{"compound": "SnTiS2Se2", "space_group": "P3m1", "system": "at 6 GPa", "method": "TPSSh", "calculated energy gap [eV]": 0.29}